Calculated properties

| Crystal | Space group | Theory | Unit cell volume (24 atoms) [Å³] |
|---|---|---|---|
| SrMgZn<sub>2</sub>F<sub>8</sub> | No. 65 | DFT (PBEsol) | 313.4 |